Computed values

Compound, Space group, Functional, Remark, Result
tetragonal TaHf2CN2, "I4/mmm, No. 139", GGA-PBEsol, -, cell volume 135.5 Å³; number of formula units Z 2
monoclinic ordered NaPt2Se0.5S2.5, "Cm, No. 8", HSE, -, conventional cell volume 507.9 Å³; number of atoms in the cell 24
La2NiPdZn4, Amm2, r²SCAN, -, conventional cell volume 308.3 Å³; number of atoms in the cell 16; volume per atom 19.27 Å³
triclinic RuLuCa2O6, "P1, No. 1", r²SCAN, -, unit cell volume (Z = 2) 248.2 Å³
tetragonal AlRu2Ta, "P4/mmm, No. 123", GGA-PBE, -, unit cell volume 59.21 Å³; number of atoms in the cell 4
rhombohedral magnesium indium selenide, "R-3m, No. 166", rev-vdW-DF2, -, "cell volume V (hexagonal axes, 21 atoms) 580.2 Å³"
tetragonal AlTlAgLiS4, "I-4, No. 82", HSE, -, volume of the conventional unit cell 359.6 Å³; number of formula units Z 2
CuCoVO4, Cmcm, r2SCAN+U, -, unit cell volume 307.7 Å³; number of atoms in the cell 28
tetragonal BiSnO2Br, "I4mm, No. 107", r2SCAN+rVV10, -, conventional cell volume 198.7 Å³; number of formula units Z 2; volume per atom 19.87 Å³
tetragonal TaPb2LaO6, "P4/mmm, No. 123", WC, -, unit cell volume 159.6 Å³; number of formula units Z 1
tetragonal WO2Se, "P4/mmm, No. 123", PET-OMat-S (machine-learned potential), -, unit-cell volume 74.65 Å³; number of formula units Z 1
monoclinic Sn7Cu2Ca6, "C2/m, No. 12", r²SCAN, -, cell volume V (Z = 2) 799.2 Å³; volume per atom 26.64 Å³
Zn4SeTe3, Cmmm, GAM, -, conventional cell volume (16 atoms) 405.5 Å³
tetragonal lithium tetrafluoronickelate(II), "P4122, No. 91", r²SCAN, -, cell volume V 281.4 Å³; number of formula units Z 4
monoclinic Dy3Si3O10F, "P21/c, No. 14", r²SCAN, -, unit cell volume 839.1 Å³; number of atoms in the cell 68
trigonal MoNbSSe3, "P3m1, No. 156", rVV10, -, unit cell volume 128.4 Å³; number of atoms in the cell 6
monoclinic GdK3F6, "P21/c, No. 14", r2SCAN0, -, volume of the conventional unit cell 375.0 Å³; number of formula units Z 2; volume per atom 18.75 Å³
monoclinic Pt2TaSe3Te3, "Cm, No. 8", HSE06+D3(BJ), -, conventional cell volume (18 atoms) 409.4 Å³
rhombohedral cesium manganese chloride, "R-3m, No. 166", r2SCAN+rVV10, -, "cell volume (hexagonal axes, Z = 9) 1213 Å³"
tetragonal silver antimony telluride, "P4/mmm, No. 123", r²SCAN, -, volume of the unit cell 112.7 Å³; number of formula units Z 1
RaPtPoO6, P312, r²SCAN, -, volume of the conventional unit cell 152.5 Å³; number of formula units Z 1; volume per atom 16.95 Å³
KInH2, Cmcm, HSE, doubtful: two programs disagree under PBEsol, cell volume 354.3 Å³; number of atoms in the cell 16; volume per atom 22.15 Å³
orthorhombic SnGaSr2, "Pmc21, No. 26", r²SCAN, -, cell volume 263.8 Å³; number of formula units Z 2
monoclinic ordered Cs0.5Na0.5VO3, "C2/c, No. 15", r²SCAN, -, cell volume (40 atoms) 668.4 Å³